Ga4NAs2Sb [I-42m], at 0.5 GPa by rev-vdW-DF2 → calculated smallest valence-to-conduction band gap at the same k-point 0.213 eV
lithium tantalate (LiTaO3) [R-3c], [0001], [1-100] shear strain component = +2.25% by HSE12s → calculated smallest valence-to-conduction band gap at the same k-point 5.036 eV; vs measured: unstrained LiTaO3 (R3c): smallest direct gap = 4.9 eV (298 K)
YSrNO [P4/mmm], fixed CaYNO cell by HSE06 → calculated smallest valence-to-conduction band gap at the same k-point 1.150 eV
InGaAs2 [Pmc21] by HSEsol → calculated smallest valence-to-conduction band gap at the same k-point 0.610 eV; vs measured: Ga0.5In0.5As (alloy, F-43m): band gap = 0.72 eV (polycrystal, 300 K, direct, n = 5e16 to 2.5e18 cm-3, photoconductivity)